Calculated properties

When chalcopyrite As2BeGe is calculated with HSE, the magnetic moment is 0.00 μB per formula unit. We ran GGA-PBEsol on Co2Fe3Ni (space group P-3m1) and found that its net magnetic moment per formula unit is 12.06 μB. When Fe8MnNi3 (space group Pmmm) is calculated with r²SCAN (remark: another spin order may be lower), the magnetic moment is 28.33 μB/formula unit. We ran r²SCAN on HfMo3S5Te3 (space group P3m1) (remark: another spin order may be lower) and found that its magnetic moment is 0.68 μB per formula unit. We ran TM on MnNi7 (space group Fm-3m) and found that its net moment is 7.87 μB/formula unit. When RbScTiO4 (space group R-3) is calculated with r²SCAN+rVV10, the magnetic moment is 0.00 μB per formula unit. When L12 ScGa3 (space group Pm-3m) is calculated with r²SCAN, the magnetic moment is 0.00 μB per formula unit. We ran r²SCAN on AuCsHg (space group Pnma) and found that its magnetic moment is 0.00 μB/formula unit. We ran MS2 on CeClO4W (space group Pc) and found that its net magnetic moment is 1.00 μB per formula unit. We ran r²SCAN on KCa2Sb2 (space group I4/mmm) and found that its total magnetic moment is 0.00 μB per formula unit. We ran PBE+U on AgMnTaO4 (space group P4322) and found that its magnetic moment is 0.00 μB/formula unit. When Ba4ZrTaRu2O12 (space group R-3m) is calculated with BEEF-vdW (remark: another spin order may be lower), the total spin moment is 3.0 μB/formula unit. We ran r²SCAN+rVV10 on Co3Pt7 (space group P4/mmm) and found that its net moment per formula unit is 8.59 μB. We ran r²SCAN on EuNaS2 (space group R-3m) and found that its total spin moment is 6.0 μB/formula unit. When CoIn2Se4 (space group I-42m) is calculated with r²SCAN+rVV10, the net moment is 0.00 μB per formula unit. When B2 FeRh is calculated with r²SCAN, the net moment is 4.38 μB per formula unit.